Calculations on PdSiW (P-62m) with LDA yield a cell volume V of 125.4 Å³ and a number of atoms in the cell of 9. With PBEsol, we obtain for cubic perovskite SrNbO3 (Pm-3m) a volume of the unit cell (Z = 1) of 66.37 Å³. Calculations on BaSi2O5 (barium disilicate) (C2/m) with PBEsol yield a unit cell volume of 543.3 Å³ and a number of formula units Z of 6. Calculations on zinc-blende gallium antimonide with PBE yield a conventional cell volume (8 atoms) of 239.8 Å³ and a volume per atom of 29.97 Å³. With PET-MAD-S 1.6 (machine-learned potential), we obtain for AsBeNa (P6_3/mmc) a volume of the conventional unit cell (6 atoms) of 112.3 Å³. With r2SCAN, we obtain for Mo2P3Re (P-62m) a unit cell volume (Z = 1) of 85.56 Å³. Calculations on CMo3P2 (R32) with LDA yield a cell volume (hexagonal axes) of 227.6 Å³ and a number of formula units Z of 3. With r2SCAN+rVV10, we obtain for ZnInO(BO3) (Pnma) a volume of the conventional unit cell (28 atoms) of 298.2 Å³. With PBEsol, we obtain for Ir5RhTa2 (Amm2) a unit cell volume (Z = 2) of 233.5 Å³. Calculations on C3SSe3Y8 (R-3m) with r2SCAN yield a unit cell volume (hexagonal axes, 45 atoms) of 964.8 Å³. Calculations on Se5TeW3 (Cm) with r2SCAN+rVV10 yield a unit cell volume of 779.8 Å³ and a number of atoms in the cell of 36. Calculations on AgBI4 (I-4) with r2SCAN yield a volume of the unit cell of 444.2 Å³ and a number of formula units Z of 2. With HSE06, we obtain for double perovskite Ba2MgO6Te a unit cell volume (Z = 4) of 535.6 Å³. Calculations on AsCaClSr (R3m) with PET-OMat-S (machine-learned potential) yield a unit cell volume (hexagonal axes, Z = 3) of 356.0 Å³. With LAK, we obtain for HfMgN2 (R-3m) a unit-cell volume (hexagonal axes, 12 atoms) of 135.1 Å³. With LDA, we obtain for AlMoN2 (P3m1) a unit cell volume (4 atoms) of 43.47 Å³. With PBEsol, we obtain for La2NiRh3 (R-3m) a volume of the conventional unit cell (hexagonal axes, Z = 3) of 315.0 Å³. Calculations on AsCoNb4 (P4/mcc) with SevenNet-l3i5 (machine-learned potential) yield a cell volume V of 200.0 Å³ and a number of atoms in the cell of 12. Calculations on Co2Ga2Ge (P-3m1) with r2SCAN yield a unit cell volume of 66.41 Å³ and a number of atoms in the cell of 5. With r2SCAN+rVV10, we obtain for AgCeTe3Yb (Cmcm) a unit cell volume of 726.0 Å³ and a number of atoms in the cell of 24. Calculations on TlCaVBr6 (C2/c) with r2SCAN+U+rVV10 yield a cell volume V (36 atoms) of 1184 Å³. Calculations on tetragonal calcium titanate perovskite with vdW-DF-C09 yield a unit cell volume of 221.8 Å³ and a number of atoms in the cell of 20. With r2SCAN+rVV10, we obtain for NbNi5Te2 (I4/mmm) a unit cell volume (Z = 2) of 261.4 Å³. Calculations on La4Y3 (Immm) with r2SCAN yield a conventional cell volume of 511.6 Å³ and a number of atoms in the cell of 14.